Simulation summary

CuHg2AlSe4 [Pmn21, orthorhombic] | HSE06+D3 | magnetic moment per formula unit 0.00 μB
BaHgPb [P63/mmc, hexagonal] | r²SCAN | magnetic moment per formula unit 0.00 μB
AlAcTeO6 [P312, trigonal] | HSE | magnetic moment per formula unit 0.00 μB
Cd4ZnS5 [R3m, rhombohedral] | r²SCAN | magnetic moment per formula unit 0.00 μB
PuSb2 [Cmce, orthorhombic] | GGA-PBEsol (remark: other calculations of this phase find no net moment) | magnetic moment per formula unit 5.03 μB
Pb3MgS4 [I4/mmm, tetragonal] | r2SCAN+rVV10 | magnetic moment per formula unit 0.00 μB
InGaGeAs2 [Imm2, orthorhombic] | r2SCAN+rVV10 | magnetic moment per formula unit 0.00 μB
DyZnPO [R-3m] | r²SCAN (remark: 4f moments left out) | magnetic moment per formula unit 0.00 μB
La5PbSi2O [P4/ncc, tetragonal] | r²SCAN | magnetic moment per formula unit 0.00 μB
Fe2CoNi [Cm, monoclinic] | r2SCAN+rVV10 (remark: another spin order may be lower) | magnetic moment per formula unit 8.15 μB
CsRuIr2O6 [Cmcm, orthorhombic] | r²SCAN (remark: the magnetic order is undecided) | magnetic moment per formula unit 1.53 μB
PdVS2 [P63/mmc, hexagonal] | r²SCAN | magnetic moment per formula unit 0.00 μB
CsMgSiTe3 [Pbcn] | r2SCAN+rVV10 | magnetic moment per formula unit 0.00 μB
Cu6Zn6Al [Fmm2, orthorhombic] | r²SCAN | magnetic moment per formula unit 0.00 μB
NiGeO3 [R-3] | r2SCAN+U | magnetic moment per formula unit 0.00 μB
K2H4CoS2O10 [P-1, triclinic] | HSE (remark: another spin order may be lower) | magnetic moment per formula unit 3.00 μB
BaY5P4 [P-3m1, trigonal] | r2SCAN+rVV10 | magnetic moment per formula unit 0.04 μB
BeAl2As2Te [P3m1, trigonal] | r2SCAN+rVV10 | magnetic moment per formula unit 0.00 μB
PbAcSnF7 [R3m, rhombohedral] | r2SCAN+rVV10 | magnetic moment per formula unit 0.00 μB
MnCo3 [Pm-3m, cubic] | LDA (remark: doubtful) | magnetic moment per formula unit 1.41 μB
AgNiSi2O6 [C2/c, monoclinic] | PBE+U | magnetic moment per formula unit 0.00 μB
YMg2In3 [Cmmm, orthorhombic] | r²SCAN | magnetic moment per formula unit 0.00 μB
Sc5Ni2Sn [I4/mcm] | r²SCAN | magnetic moment per formula unit 0.33 μB
NaV2O4 [C2/c, monoclinic] | AM05 | magnetic moment per formula unit 0.00 μB